First-principles data

Crystal, Space group, Method, Remark, Result
K2MgCl4, I4/mmm, r2SCAN+rVV10, -, unit cell volume (14 atoms) 371.6 Å³
BiS2, C2/m, r2SCAN+D4, -, conventional cell volume (24 atoms) 581.5 Å³
Lu2ZrO5, C2/c, DFT (r2SCAN), -, cell volume (32 atoms) 438.1 Å³; volume per atom 13.69 Å³
Na4ZnAs2, R-3m, DFT (r2SCAN), -, "conventional cell volume (hexagonal axes, Z = 3) 560.8 Å³"
Tl2TeBr6, P4/mnc, DFT-LDA, -, unit-cell volume (Z = 2) 536.6 Å³
Li2ZrSiO5, P4/nmm, DFT (r2SCAN), -, unit cell volume (18 atoms) 196.7 Å³
BiFeO3, R3c, DFT-LDA, -, "unit cell volume (hexagonal axes, 30 atoms) 347.4 Å³"
FeGaGe, F-43m, r2SCAN-L, "doubtful: a missing or small moment may come from starting with too little spin, or none", unit cell volume 179.1 Å³; number of formula units Z 4
Cs2LiInI6, P4/mmm, MACE-MPA-0 (machine-learned potential), doubtful: it relaxed to a cell whose proportions differ from the given one's by over 8%, conventional cell volume 456.7 Å³; number of atoms in the cell 10
RbFe3F10, I-42m, PBE+U, -, volume of the conventional unit cell (Z = 4) 630.0 Å³
HfSn3Te8, R-3m, MACE-MPA-0 (machine-learned potential), -, unit-cell volume (hexagonal axes) 1252 Å³; number of formula units Z 3; volume per atom 34.77 Å³
LaLuO3, Pnma, DFT (PBE), -, unit cell volume 299.2 Å³; number of formula units Z 4
Sr2Pt3Ge, R-3m, MACE-MPA-0 (machine-learned potential), -, unit cell volume (hexagonal axes) 367.5 Å³; number of atoms in the cell 18
HfZr3N4Se2, Cm, DFT (r2SCAN), -, unit cell volume (20 atoms) 305.2 Å³
SrMg4O5, C2/m, rigid-ion Morse (force field), -, volume of the unit cell (Z = 2) 225.0 Å³
SbBr2F, I-4, PBE+D3, -, volume of the conventional unit cell 1052 Å³; number of atoms in the cell 32; volume per atom 32.89 Å³